Calculated properties

## melt-quenched amorphous 52.5HfO2-38.3SiO2-9.3Al2O3 (mol%)
r2SCAN+rVV10 results
remark: a learned potential made the glass; this method failed its lab check; its conductivities tend to be low
Allen-Feldman thermal conductivity (100 K): 0.338 W/(m K)
Allen-Feldman thermal conductivity (150 K): 0.471 W/(m K)
Allen-Feldman thermal conductivity (200 K): 0.571 W/(m K)
Allen-Feldman thermal conductivity (250 K): 0.645 W/(m K)
Allen-Feldman thermal conductivity (400 K): 0.774 W/(m K)
Allen-Feldman thermal conductivity (500 K): 0.818 W/(m K)

## melt-quenched amorphous Ti33.33O66.67
r2SCAN+rVV10 results
remark: a learned potential made the glass; this method failed its lab check; its conductivities tend to be low
Allen-Feldman thermal conductivity (600 K): 1.47 W/(m K)

## melt-quenched amorphous Si37C38H25 (density 1.793 g/cm³)
r2SCAN+rVV10 results
remark: a learned potential made the glass; this method failed its lab check; its conductivities tend to be low
Allen-Feldman thermal conductivity (600 K): 0.786 W/(m K)

## melt-quenched amorphous 61.3ZrO2-22.7Bi2O3-16TiO2 (mol%)
r2SCAN+rVV10 results
remark: a learned potential made the glass; this method failed its lab check; its conductivities tend to be low
Allen-Feldman thermal conductivity (600 K): 0.855 W/(m K)

## melt-quenched amorphous 51ZrO2-35SiO2-14HfO2 (mol%)
r2SCAN+rVV10 results
remark: a learned potential made the glass; this method failed its lab check; its conductivities tend to be low
Allen-Feldman thermal conductivity (100 K): 0.392 W/(m K)
Allen-Feldman thermal conductivity (150 K): 0.543 W/(m K)
Allen-Feldman thermal conductivity (200 K): 0.651 W/(m K)
Allen-Feldman thermal conductivity (250 K): 0.729 W/(m K)
Allen-Feldman thermal conductivity (400 K): 0.861 W/(m K)
Allen-Feldman thermal conductivity (500 K): 0.904 W/(m K)

## melt-quenched amorphous 80SnO2-14ZrO2-6GeO2 (mol%)
r2SCAN+rVV10 results
remark: a learned potential made the glass; this method failed its lab check; its conductivities tend to be low
Allen-Feldman thermal conductivity (600 K): 0.970 W/(m K)

## amorphous Hf79Ti21 oxide
r2SCAN+rVV10 results
remark: a learned potential made the glass; this method failed its lab check; its conductivities tend to be low
Allen-Feldman thermal conductivity (100 K): 0.399 W/(m K)
Allen-Feldman thermal conductivity (150 K): 0.563 W/(m K)
Allen-Feldman thermal conductivity (200 K): 0.690 W/(m K)
Allen-Feldman thermal conductivity (250 K): 0.784 W/(m K)
Allen-Feldman thermal conductivity (400 K): 0.938 W/(m K)
Allen-Feldman thermal conductivity (500 K): 0.986 W/(m K)

## amorphous Ta67La33 oxide
r2SCAN+rVV10 results
remark: a learned potential made the glass; this method failed its lab check; its conductivities tend to be low
Allen-Feldman thermal conductivity (600 K): 0.747 W/(m K)

## amorphous Ge50As12Te38
r2SCAN+rVV10 results
remark: a learned potential made the glass; this method failed its lab check; its conductivities tend to be low
Allen-Feldman thermal conductivity (100 K): 0.163 W/(m K)
Allen-Feldman thermal conductivity (150 K): 0.172 W/(m K)
Allen-Feldman thermal conductivity (200 K): 0.176 W/(m K)
Allen-Feldman thermal conductivity (250 K): 0.178 W/(m K)
Allen-Feldman thermal conductivity (400 K): 0.180 W/(m K)
Allen-Feldman thermal conductivity (500 K): 0.181 W/(m K)

## melt-quenched amorphous 48.1In2O3-26.7WO3-16.3GeO2-8.9SiO2 (mol%)
r2SCAN+rVV10 results
remark: a learned potential made the glass; this method failed its lab check; its conductivities tend to be low
Allen-Feldman thermal conductivity (100 K): 0.373 W/(m K)
Allen-Feldman thermal conductivity (150 K): 0.475 W/(m K)
Allen-Feldman thermal conductivity (200 K): 0.541 W/(m K)
Allen-Feldman thermal conductivity (250 K): 0.587 W/(m K)
Allen-Feldman thermal conductivity (400 K): 0.661 W/(m K)
Allen-Feldman thermal conductivity (500 K): 0.684 W/(m K)

## melt-quenched amorphous 67HfO2-23.1ZrO2-9.9La2O3 (mol%)
r2SCAN+rVV10 results
remark: a learned potential made the glass; this method failed its lab check; its conductivities tend to be low
Allen-Feldman thermal conductivity (100 K): 0.406 W/(m K)
Allen-Feldman thermal conductivity (150 K): 0.557 W/(m K)
Allen-Feldman thermal conductivity (200 K): 0.670 W/(m K)
Allen-Feldman thermal conductivity (250 K): 0.749 W/(m K)
Allen-Feldman thermal conductivity (400 K): 0.875 W/(m K)
Allen-Feldman thermal conductivity (500 K): 0.913 W/(m K)

## melt-quenched amorphous 57.5Al2O3-25.2SiO2-17.3TiO2 (mol%)
r2SCAN+rVV10 results
remark: a learned potential made the glass; this method failed its lab check; its conductivities tend to be low
Allen-Feldman thermal conductivity (100 K): 0.511 W/(m K)
Allen-Feldman thermal conductivity (150 K): 0.787 W/(m K)
Allen-Feldman thermal conductivity (200 K): 0.996 W/(m K)
Allen-Feldman thermal conductivity (250 K): 1.15 W/(m K)
Allen-Feldman thermal conductivity (400 K): 1.41 W/(m K)
Allen-Feldman thermal conductivity (500 K): 1.50 W/(m K)

## melt-quenched amorphous 52.4In2O3-29ZnO-8.9Ga2O3-9.7SiO2 (mol%)
r2SCAN+rVV10 results
remark: a learned potential made the glass; this method failed its lab check; its conductivities tend to be low
Allen-Feldman thermal conductivity (100 K): 0.443 W/(m K)
Allen-Feldman thermal conductivity (150 K): 0.580 W/(m K)
Allen-Feldman thermal conductivity (200 K): 0.673 W/(m K)
Allen-Feldman thermal conductivity (250 K): 0.736 W/(m K)
Allen-Feldman thermal conductivity (400 K): 0.831 W/(m K)
Allen-Feldman thermal conductivity (500 K): 0.858 W/(m K)

## melt-quenched amorphous Si0.79Ca0.21O0.971N0.546
r2SCAN+rVV10 results
remark: a learned potential made the glass; this method failed its lab check; its conductivities tend to be low
Allen-Feldman thermal conductivity (600 K): 1.17 W/(m K)

## melt-quenched amorphous Ge28Sb7Si6Te59
r2SCAN+rVV10 results
remark: a learned potential made the glass; this method failed its lab check; its conductivities tend to be low
Allen-Feldman thermal conductivity (100 K): 0.133 W/(m K)
Allen-Feldman thermal conductivity (150 K): 0.138 W/(m K)
Allen-Feldman thermal conductivity (200 K): 0.140 W/(m K)
Allen-Feldman thermal conductivity (250 K): 0.141 W/(m K)
Allen-Feldman thermal conductivity (400 K): 0.142 W/(m K)
Allen-Feldman thermal conductivity (500 K): 0.143 W/(m K)

## amorphous Zr72Ta28 oxide
r2SCAN+rVV10 results
remark: a learned potential made the glass; this method failed its lab check; its conductivities tend to be low
Allen-Feldman thermal conductivity (600 K): 1.10 W/(m K)